Computed values

Within DFT (r2SCAN), Ba4B11O20F (Cmc21, no. 36) (remark: signs depend on the cell's orientation) is found to have a second-harmonic generation coefficient d32 of -0.90 pm/V, a second-harmonic generation coefficient d33 of 0.67 pm/V and a second-harmonic generation coefficient d31 of 0.09 pm/V.